First-principles data

PET-MAD, by heating in classical dynamics gives åkermanite (MgCa2Si2O7) (temperature: 1600) a temperature of its mean structure's first change of symmetry in dynamics under a universal potential of 150 K.